Ni1 Ru1 Sc1 Si2 (space group I-4m2), (100) slab, 9.6 Å slab / r²SCAN / mean distance to the nearest neighbour: 2.400 Å / distance between the film's outermost nuclei: 7.961 Å / shortest distance between two atoms: 2.241 Å
C15H19CuN3O2 (space group P-1) / r2SCAN+rVV10 / electrons per atom (filled shells, N 2p): 3.3 / band centre from the valence band top (filled shells, N 2p): -5.74 eV / electrons per atom (filled shells, H 1s): 0.7 / band centre from the valence band top (filled shells, H 1s): -6.41 eV / electrons per atom (filled shells, Cu 3d): 9.3 / band centre from the valence band top (filled shells, Cu 3d): -2.89 eV